First-principles data

At the r2SCAN+rVV10 level, Rb5AuH4 (C2/m) shows a distance to the convex hull of 43 meV per atom, an E_coh of 1.96 eV/atom, a mass density of 3.56 g/cm3 and a formation energy per atom including spin-orbit coupling of -0.219 eV/atom.
At the r2SCAN+rVV10 level, Zn2TeSe (P3m1) shows a distance to the convex hull of 36 meV per atom, an E_coh of 2.79 eV/atom, a mass density of 5.54 g/cm3 and a formation energy per atom including spin-orbit coupling of -0.640 eV/atom.
At the r2SCAN+rVV10 level, C10H14N2O2S (P-1) shows a distance to the convex hull of 225 meV per atom, an E_coh of 4.58 eV/atom and a mass density of 1.37 g/cm3.
At the r²SCAN level, rhombohedral GaMo4Se8 shows a distance to the convex hull of 13 meV per atom, an E_coh of 4.21 eV/atom and a mass density of 6.69 g/cm3.
According to r2SCAN+U, Cr1 F2 O8 P2 V1 (P-1) has a distance to the convex hull of 49 meV per atom and a mass density of 3.36 g/cm3.
According to r²SCAN, Ba2 Fe1 N2 (C2/m) has a distance to the convex hull of 43 meV per atom, an E_coh of 4.31 eV/atom and a mass density of 5.63 g/cm3.
According to r²SCAN, Gd3 O7 Ta1 (P-1) has a distance to the convex hull of 0.0 meV per atom, an E_coh of 7.26 eV/atom, a mass density of 8.39 g/cm3 and a formation energy per atom including spin-orbit coupling of -3.629 eV/atom.
At the r2SCAN+rVV10 level, Ag1 Cl6 K1 Mg2 (C2/c) shows a distance to the convex hull of 108 meV per atom, an E_coh of 3.40 eV/atom and a mass density of 2.44 g/cm3.
According to r2SCAN+rVV10, CsZnCmS3 (Cmcm) has a distance to the convex hull of 0.0 meV per atom, an E_coh of 4.35 eV/atom, a mass density of 5.44 g/cm3, a total magnetic moment of 0.00 μB per formula unit and a formation energy per atom including spin-orbit coupling of -1.698 eV/atom.
At the r2SCAN+U level, As1 Fe1 O6 Ti1 (P-31c) shows a distance to the convex hull of 70 meV per atom and a mass density of 5.05 g/cm3.
According to r2SCAN+rVV10, Cd1 Ge1 K2 Se4 (I-4) has a distance to the convex hull of 42 meV per atom, an E_coh of 3.18 eV/atom and a mass density of 4.03 g/cm3.
According to r²SCAN, BaSn(IO3)6 (R3) has a distance to the convex hull of 0.0 meV per atom, an E_coh of 3.20 eV/atom, a mass density of 5.15 g/cm3 and a formation energy per atom including spin-orbit coupling of -0.721 eV/atom.